formula & space group & theory & result \\
\hline
Ir & P6_3/mmc & MACE-MPA-0 (machine-learned potential) & unit-cell volume (4 atoms) 57.51 Å³ \\
CsCl-type RbCl & - & rSCAN & unit-cell volume (Z = 1) 60.01 Å³ \\
Sc2Ta3Ir5 & P2_1/m & r2SCAN meta-GGA & unit-cell volume (80 atoms) 1301 Å³; volume per atom 16.26 Å³ \\
HfNbSCl7 & C2 & r2SCAN+rVV10 & unit-cell volume 1117 Å³; number of formula units Z 4 \\
Y2MgPd2 & P4/mbm & r2SCAN meta-GGA & unit-cell volume 222.5 Å³; number of atoms in the cell 10 \\
SnPbSi & Cm & DFT-LDA & unit-cell volume (Z = 4) 349.3 Å³; volume per atom 29.11 Å³ \\
TaRu2RhAl2 & P4mm & optB88-vdW & unit-cell volume 86.82 Å³; number of formula units Z 1 \\
TiV3W6Hg2 & P4/nmm & r2SCAN meta-GGA & unit-cell volume (Z = 2) 394.1 Å³ \\